First-principles data

1. tetragonal SrGdFe4C4 (space group P4/mmm): r²SCAN site moments (Gd) 7.05 μB
2. Fe3Ir (space group P2/m): r²SCAN site moments (Ir) 0.89 μB
3. tetragonal BaNiRuP2 (space group I-4m2): r²SCAN site moments (Ni) 0.27 μB, site moments (Ru) 0.19 μB
4. cubic Cu3MgCo4O12 (space group Im-3): r2SCAN+U site moments (Co) 0.04 μB
5. monoclinic VNi6Rh2 (space group C2/m): r²SCAN site moments (V) -0.46 μB, site moments (Rh) 0.44 μB
6. tetragonal NiIrCu2 (space group P4mm): r²SCAN site moments (Ni) 0.74 μB, site moments (Ir) 0.67 μB
7. rhombohedral Na3CoCr3Se8 (space group R-3m): r²SCAN site moments (Co) 0.13 μB, site moments (Cr) 2.88 μB
8. orthorhombic YFe5Al7 (space group Imm2): r²SCAN site moments (Y) -0.11 μB
9. orthorhombic CaNiFeO(PO4)2 (space group Pnma): r2SCAN+U site moments (Fe) 3.38 μB
10. rhombohedral Ag2NiNpO6 (space group R-3): r2SCAN+U site moments (Ag) -0.14 μB, site moments (Ni) 1.59 μB, site moments (Np) 0.26 μB, site moments (O) -0.11 μB
11. rhombohedral Li4Sc3PuSe8 (space group R-3m): r²SCAN site moments (Pu) 4.75 μB
12. triclinic AgCu2PdCl6 (space group P-1): r2SCAN+U+rVV10 site moments (Pd) 0.66 μB
13. Sc2Se (space group P63/mmc): r²SCAN site moments (Sc) 0.35 μB
14. Ba5Os3O15Cl (space group P63cm): r²SCAN site moments (Os) 0.34 μB
15. cubic VCrMnSi (space group F-43m): r²SCAN site moments (V) -1.05 μB, site moments (Cr) 1.61 μB, site moments (Mn) 1.48 μB, site moments (Si) -0.04 μB
16. monoclinic Na3PaNp2N6 (space group C2/m): r²SCAN site moments (Np) 1.79 μB
17. monoclinic K2Li2NpO4 (space group C2/m): r2SCAN+U site moments (Np) 2.61 μB
18. CeBrCl2 (space group P21/m): r2SCAN+U site moments (Ce) 0.99 μB
19. cubic Rb2NaCaF6 (space group Fm-3m): r²SCAN site moments (F) 0.17 μB
20. monoclinic Cu3O2(AsF6) (space group C2/m): r2SCAN+rVV10 site moments (O) 0.23 μB
21. orthorhombic NbFeNiRh (space group Pmmm): r²SCAN site moments (Nb) -0.52 μB, site moments (Fe) 2.51 μB, site moments (Ni) 0.10 μB, site moments (Rh) 0.13 μB
22. tetragonal NiRuRh2 (space group P4/mmm): r²SCAN site moments (Ni) 0.85 μB, site moments (Ru) -0.08 μB, site moments (Rh) 0.23 μB
23. Ta4Mn3Co (space group Pmmm): r²SCAN site moments (Co) 1.62 μB
24. cubic K4SrPu3O12 (space group Im-3m): r²SCAN site moments (Pu) 1.92 μB
25. monoclinic TlPu(AsO4)2 (space group C2/m): r2SCAN+U site moments (Pu) 2.79 μB
26. trigonal NiFeTe (space group P-3m1): r2SCAN+rVV10 site moments (Ni) 0.47 μB, site moments (Fe) 2.92 μB
27. triclinic C14H28Cu2O20 (space group P-1): r2SCAN+rVV10 site moments (Cu) 0.73 μB
28. tetragonal Fr4NpF10 (space group I4/m): r²SCAN site moments (Np) 0.97 μB
29. cubic double perovskite Ba2YbTaO6: r²SCAN site moments (Yb) 0.94 μB
30. monoclinic Ac2MnN4 (space group P2_1/m): r²SCAN site moments (Mn) 0.81 μB
31. orthorhombic Gd2Co2Al (space group Immm): r²SCAN site moments (Gd) 7.27 μB, site moments (Co) -1.36 μB
32. La2Fe14B (space group P42/mnm): r²SCAN site moments (B) -0.24 μB